Simulation summary

Calculations on GaSe2 (Fdd2) with r2SCAN yield a unit cell volume (Z = 8) of 597.4 Å³ and a volume per atom of 24.89 Å³.

With r2SCAN+U, we obtain for Cs3Fe2O5 (C2) a unit cell volume (20 atoms) of 408.6 Å³.

Calculations on manganese disilicide (MnSi2) (P6_222) with r2SCAN yield a cell volume V of 103.2 Å³ and a number of formula units Z of 3.

Calculations on Ra2AsI (R-3m) with PBEsol yield a volume of the unit cell (hexagonal axes, 12 atoms) of 527.0 Å³ and a volume per atom of 43.92 Å³.